Computed values

[r2SCAN meta-GGA] amorphous Ni62N23Mo15 (remark: a learned potential made the glass; this method failed its lab check): total thermal conductivity at 600 K = 10.3 W m⁻¹ K⁻¹
[r2SCAN meta-GGA] non-crystalline WMoSi (atomic ratio W:Mo:Si = 50:31:19) (remark: a learned potential made the glass; this method failed its lab check): total thermal conductivity at 600 K = 10.2 W m⁻¹ K⁻¹
[r2SCAN meta-GGA] WN glass (atomic ratio W:N = 64:36) (remark: a learned potential made the glass; this method failed its lab check): total thermal conductivity at 600 K = 7.18 W m⁻¹ K⁻¹
[r2SCAN meta-GGA] non-crystalline Hf3Cu2 (remark: a learned potential made the glass; this method failed its lab check): total thermal conductivity at 100 K = 1.64 W m⁻¹ K⁻¹, total thermal conductivity at 150 K = 2.30 W m⁻¹ K⁻¹, total thermal conductivity at 200 K = 2.95 W m⁻¹ K⁻¹, total thermal conductivity at 250 K = 3.59 W m⁻¹ K⁻¹, total thermal conductivity at 400 K = 5.53 W m⁻¹ K⁻¹, total thermal conductivity at 500 K = 6.86 W m⁻¹ K⁻¹